Calculated properties

Compound  Space group  Functional  λ_e-ph  Proportion of the total e-ph coupling strength λ carried by the three lowest-lying branches [%]  T_c [K]  T_c (anisotropic) [K]  Superconducting transition temperature from the McMillan formula [K]  Allen–Dynes T_c [K]
Ti7SiN8  Fm-3m, #225  r²SCAN  0.80  22  12  13  13  14